Computed values

Formula, Symmetry, Theory, Calculated band-gap energy [eV]
rhombohedral MgMnO2, R-3m, GW (G₀W₀@r2SCAN), 3.90